Compound & Space group & System & Method & Result & experimental value \\
\hline
Sb2STe2 & P2/m & sheet, 1 layer & PET-OMAD-S+D3(BJ) (machine-learned potential) & energy of cleavage 0.71 J m⁻² & - \\
monoclinic monocalcium aluminate & P2$_{1}$/m, #11 & (001) in-plane biaxial strain of +0.8% & GGA-PBEsol & lowest zone-centre optic mode frequency (negative when imaginary) 145.8 1/cm & - \\
orthorhombic Sr$_{2}$Au$_{6}$GeSi & Pmmn, #59 & - & r²SCAN & PDOS(E$_{F}$) of strontium 4d orbitals per eV per atom of Sr 0.52; PDOS(E$_{F}$) of gold 5d orbitals per eV per atom of Au 0.064; PDOS(E$_{F}$) of germanium 4s orbitals per eV per atom of Ge 0.098; PDOS(E$_{F}$) of germanium 4p orbitals per eV per atom of Ge 0.29; PDOS(E$_{F}$) of silicon 3p orbitals per eV per atom of Si 0.32 & - \\
rhombohedral FrRb$_{2}$Au$_{3}$Sb$_{2}$ & R$\bar{3}$m, #166 & - & r2SCAN+rVV10 & ab-plane effective electron mass 0.25 m0; m$_{e}$*[001] 0.50 m0 & - \\
Sr3GeN3 & R-3 & - & HSE & optical dielectric constant 5.99; index of refraction (n) 2.45; birefringence δ 0.412; sub-bandgap reflectance 0.176; electronic dipole polarizability 19.8 Å³ per formula unit & - \\
NiRhPd14 & Amm2 & - & r²SCAN & local magnetic moment on Ni 1.24 μ_B; local magnetic moment on Rh 1.33 μ_B & - \\
paraelectric tin hypothiodiphosphate & - & p-type carriers & HSE06 with spin–orbit coupling & (S²σ/τ)_max at T = 300 K 14 ×10¹⁰ W/(m K² s); (S²σ/τ)_max at T = 600 K 28 ×10¹⁰ W/(m K² s); (S²σ/τ)_max at T = 900 K 34 ×10¹⁰ W/(m K² s) & - \\
DySnF7 & P21 & - & r²SCAN & electron effective mass m$_{n}$* (density of states) 0.77 m0; effective conduction band density of states (300 K) 1.7e+19 per cm³; energy separation to the next conduction band 0.87 eV; valence-band hole effective mass 19 m0; hole density-of-states effective mass 18 m0; hole effective density of states (Nv) at 300 K 1.9e+21 per cm³ & - \\
rock-salt RbBr & Fm-3m & - & HSE06+D3 & TO phonon wavenumber at the Brillouin zone centre 96.4 1/cm & zone-centre TO phonon = 89 cm⁻¹ (NaCl structure, 300 K, inelastic neutron scattering) \\
cubic LiY$_{2}$Ir & Fm$\bar{3}$m, #225 & - & r²SCAN & bare intraband plasma frequency ħω_p 4.37 eV; lowest plasmon energy 11.27 eV; solar absorptance at zero transmittance 51 %; visible light transmittance of a 10 nm film 45 %; mean interband ε″ (800–2500 nm) 19 & - \\
aluminum nitride & - & Ge$_\text{Al}$-Ge$_\text{Al}$ & HSE & metastable (+2/+1) defect level above the top of the valence band 4.58 eV; metastable (+2/+1) defect level below the bottom of the conduction band 1.02 eV; metastable (+1/0) defect level above the top of the valence band 3.68 eV; metastable (+1/0) defect level below the bottom of the conduction band 1.92 eV; metastable (0/−1) defect level above the top of the valence band 5.40 eV; metastable (0/−1) defect level below the bottom of the conduction band 0.20 eV & - \\
hexagonal Ta$_{3}$SnB$_{2}$ & P6$_{3}$/mmc, #194 & - & r²SCAN & worst-axis resistivity scaling figure of merit ρ$_{0}$ × λ 30.0 ×10⁻¹⁶ Ω m² & - \\